Compound & Symmetry & Functional & Remark & Result \\
\hline
rhombohedral Be$_{11}$Ni$_6$Sc$_2$ & R$\bar{3}$m & r2SCAN meta-GGA & - & magnetic moment per formula unit 0.00 μB \\
tetragonal Mo$_2$ErNaO$_8$ & I$\bar{4}$ & r2SCANh & 4f moments left out & net magnetic moment 0.00 μB per formula unit \\
Lu2IrB2 & P4/mbm & r2SCAN meta-GGA & - & total spin moment per formula unit 0.00 μB \\
beta-OsP$_4$ & - & r2SCAN meta-GGA & - & magnetic moment per formula unit 0.00 μB \\
MnSn2 & I4/mcm & HSEsol & - & net magnetic moment 3.74 μB per formula unit \\
hexagonal Nb$_3$CoSe$_8$ & P$\bar{6}$m2 & r2SCAN+rVV10 & the magnetic order is undecided & magnetic moment 0.00 μB/formula unit \\
orthorhombic SnAl$_2$O$_5$ & Cmcm & r2SCAN meta-GGA & - & magnetic moment per formula unit 0.00 μB \\
monoclinic BiPO$_4$ & C2/c & r2SCAN meta-GGA & - & total magnetic moment per formula unit 0.00 μB \\
rhombohedral Sr$_2$H$_6$BBr & R3m & r2SCAN meta-GGA & - & net magnetic moment 0.00 μB per formula unit \\
TlAgHfTe3 & Cmcm & r2SCAN meta-GGA & - & net magnetic moment 0.00 μB per formula unit \\
rhombohedral GdCs$_3$I$_6$ & R$\bar{3}$m & DFT (PBE) & - & total spin moment per formula unit 7.0 μB \\
RbNaPb2O3 & R32 & HSE06 hybrid DFT & - & net moment 0.00 μB/formula unit \\
monoclinic Pt$_2$Y$_5$O$_{12}$ & C2/m & r2SCAN meta-GGA & - & total magnetic moment 1.00 μB per formula unit \\
La6CoIn2 & C2/m & r2SCAN meta-GGA & - & total magnetic moment 0.00 μB/formula unit \\
orthorhombic Sc$_4$SeS$_5$ & Pmmm & r2SCAN+rVV10 & - & magnetic moment 0.00 μB/formula unit \\
tetragonal SnVFe$_2$ & I4/mmm & DFT (PBE) & - & net magnetic moment 0.00 μB per formula unit \\
trigonal In$_3$CuCa$_2$ & P3m1 & r2SCAN meta-GGA & - & magnetic moment 0.00 μB/formula unit \\
ScTa3N6 & Ia-3 & r2SCANh & - & total magnetic moment 0.00 μB/formula unit \\
orthorhombic Fe$_5$Co$_3$ & Pmm2 & HSE06 hybrid DFT & another spin order may be lower & net magnetic moment 21.03 μB/formula unit \\
rhombohedral VMn$_2$LiO$_6$ & R3 & r2SCAN+rVV10 & - & net magnetic moment 8.0 μB/formula unit \\
rhombohedral Y$_7$B & R$\bar{3}$m & r2SCAN meta-GGA & - & magnetic moment 1.06 μB per formula unit \\
rhombohedral Al$_7$PbTl$_3$O$_{13}$ & R3c & r2SCAN meta-GGA & - & magnetic moment per formula unit 0.00 μB \\
stannite-type CdCu$_2$SiTe$_4$ & - & r2SCAN meta-GGA & - & total magnetic moment per formula unit 0.00 μB \\
triclinic Ca$_{16}$Si$_3$Sb$_2$Te$_7$ & P1 & r2SCAN meta-GGA & - & total spin moment per formula unit 0.00 μB \\
orthorhombic V$_3$GeC & Cmcm & r2SCAN meta-GGA & - & net magnetic moment 0.00 μB per formula unit \\
monoclinic Mn$_2$CrTe$_3$ & C2/m & r2SCAN meta-GGA & another spin order may be lower & magnetic moment 0.95 μB/formula unit \\
YMgGa6 & P4/mmm & r2SCAN meta-GGA & - & total magnetic moment per formula unit 0.00 μB \\
trigonal Pt$_5$Fe & P$\bar{3}$m1 & DFT (PBE) & another spin order may be lower & net moment m per formula unit 3.66 μ_B \\
cubic InFeMn$_6$O$_2$ & Fm$\bar{3}$m & LDA+U & another spin order may be lower & magnetic moment 28.20 μB per formula unit \\
VWS4 & P-6m2 & DFT-LDA & - & net moment m per formula unit 0.00 μ_B \\
tetragonal GaCaN & P4/nmm & r2SCAN+rVV10 & - & total spin moment 0.00 μB/formula unit \\
triclinic Cr$_4$Na$_3$O$_{12}$ & P1 & r2SCAN+U & - & total spin moment 0.00 μB per formula unit \\